Calculated properties

1. orthorhombic tridymite (SiO2) in C222_1: PBEsol unit cell volume 369.1 Å³, number of atoms in the cell 24
2. chalcopyrite-type ZnSiP2: r²SCAN unit cell volume 302.4 Å³, number of atoms in the cell 16
3. YFe4Si2 in Pnnm: r²SCAN unit cell volume 199.2 Å³, number of formula units Z 2
4. Na3Cu3O4 in C2/m: r2SCAN+U unit cell volume (Z = 2) 238.6 Å³
5. Eu3In2C2 in I4/mmm: r²SCAN unit cell volume 354.2 Å³, number of formula units Z 2
6. Mo3InC2 in P6_3/mmc: PBEsol unit cell volume (Z = 2) 155.5 Å³
7. SnMn2S6 in P-3m1: rVV10 unit cell volume (Z = 1) 180.2 Å³, volume per atom 20.02 Å³
8. ZnGeN2 in Pmn21: PET-OMat-S (machine-learned potential) unit cell volume 95.75 Å³, number of atoms in the cell 8
9. CdHfO3 in R3c: MACE-MPA-0 (machine-learned potential) unit cell volume (hexagonal axes, Z = 6) 391.0 Å³
10. TaRuNiZn in F-43m: OFR2 unit cell volume (16 atoms) 219.3 Å³
11. HgSi2O4 in R-3m: r²SCAN unit cell volume (hexagonal axes, 42 atoms) 760.6 Å³
12. orthorhombic Y2W3O12: r²SCAN unit cell volume 1434 Å³, number of atoms in the cell 68
13. SrInAgSe3 in Cmcm: MACE-MPA-0 (machine-learned potential) unit cell volume 609.2 Å³, number of atoms in the cell 24, volume per atom 25.38 Å³
14. Mn6IrPt in P-6m2: MACE-MPA-0 (machine-learned potential) unit cell volume (8 atoms) 96.99 Å³
15. MnNi6GeTe in Cmcm: r2SCAN+rVV10 unit cell volume (Z = 4) 474.1 Å³
16. ordered Sn0.2Si0.8C in Imm2: PBEsol unit cell volume (20 atoms) 226.0 Å³
17. Na2ZnSnO4 in C2/m: LDA unit cell volume (Z = 2) 174.8 Å³, volume per atom 10.92 Å³
18. Cd6SeTe5 in Pmm2: r²SCAN unit cell volume (Z = 1) 409.3 Å³
19. In3AlS6 in Cm: CHGNet 0.3.0+D3(BJ) (machine-learned potential) unit cell volume 439.7 Å³, number of formula units Z 2
20. BaZrO3 in P6_3/mmc: r²SCAN unit cell volume 463.7 Å³, number of atoms in the cell 30, volume per atom 15.46 Å³
21. Ba2La2Cu5Au in P-3m1: r²SCAN unit cell volume (20 atoms) 544.4 Å³, volume per atom 27.22 Å³
22. TiCoNiAl in P4mm: PBE unit cell volume (4 atoms) 51.09 Å³
23. CaAlSiN3 in Cc: revTPSS unit cell volume 283.2 Å³, number of formula units Z 4
24. In3AlN3Sb in Pmm2: HSE06 unit cell volume (Z = 1) 142.6 Å³